DFT results

Formula & Symmetry & Case & Functional & Calculated bandgap energy [eV] & observed \\
\hline
Tl3TaS4 & I-43m & - & DFT-HSE06 & 3.23 & optical gap 2.6 eV (optical transmittance edge) \\
lacroixite (NaAl(PO4)F) & - & - & GW (G₀W₀@r²SCAN) & 9.72 & - \\
ScNi2Ga & Fm-3m & - & DFT-r2SCAN & 0.00 & - \\
LaFeGeH & P4/nmm & - & DFT-HSE06 & 0.29 & - \\
Nb4W5 & I4/mmm & +1.2% uniaxial strain along [110] & DFT-HSE06 & 0.00 & - \\
MoNi3 & P63/mmc & - & HSEsol & 0.00 & - \\
BaCa2Mg & P4/mmm & - & DFT-r2SCAN & 0.00 & - \\
AcPtPb & P63/mmc & - & DFT-r2SCAN & 0.00 & - \\